First-principles data

When Rh$_3$Sn$_2$ (P$\bar{6}$m2, hexagonal) is calculated with PBE, the total spin moment is 0.00 μB per formula unit.
When Mg$_2$MnAsO$_6$ (P1, triclinic) is calculated with r2SCAN+U, the net moment per formula unit is 0.00 μB.
We ran PBEsol on PtPdNiAl (Pmmm, orthorhombic) and found that its total magnetic moment is 0.44 μB/formula unit.
We ran r2SCANh on GaTiTaO$_6$ (P4$_2$nm, tetragonal) and found that its total spin moment is 0.00 μB/formula unit.
When CaCu4As2 (R-3m) is calculated with r2SCAN, the magnetic moment is 0.00 μB per formula unit.
We ran PBEsol on FeGa$_2$Te$_4$ (P$\bar{4}$2m, tetragonal) (remark: not the ground state) and found that its net magnetic moment is 3.85 μB per formula unit.
We ran r2SCANh on MgHgSi2As4 (I-4) and found that its magnetic moment per formula unit is 0.00 μB.
We ran r2SCAN+rVV10 on CeP (Fm-3m) (remark: the magnetic order is undecided) and found that its net moment is 0.9 μB/formula unit.
When Fe$_3$MnPtNi (P4mm, tetragonal) is calculated with r2SCAN (remark: another spin order may be lower), the total spin moment is 12.50 μB per formula unit.
We ran r2SCAN+U on Mg$_2$FePtO$_6$ (R3, rhombohedral) and found that its total magnetic moment is 4.0 μB per formula unit.
When Ta2ZnC (P63/mmc) is calculated with r2SCAN, the net moment per formula unit is 0.00 μB.
When Ba$_3$FeO$_5$ (Pnma, orthorhombic) is calculated with r2SCAN+U, the magnetic moment is 0.00 μB/formula unit.